Calculated properties

Q: What does r²SCAN+rVV10 give for BiRuO5 [No. 1] (remark: the magnetic order is undecided)?
A: The total magnetic moment per formula unit is 0.00 μ_B.

Q: What does DFT-r2SCAN give for Ba2Rh12Sb7 [P-6]?
A: The magnetic moment is 0.00 μB per formula unit.

Q: What does r²SCAN+rVV10 give for Cd2GeTe4 [No. 121]?
A: The net magnetic moment is 0.00 μB per formula unit.

Q: What does DFT-r2SCAN give for VMo7PdAu3 [P42mc] (remark: the magnetic order is undecided)?
A: The net magnetic moment is 0.00 μB per formula unit.